{"formula": "V5Ga5Al2", "sg": "#12", "xc": "r²SCAN", "DOS at the Fermi level [per eV per atom]": 0.38}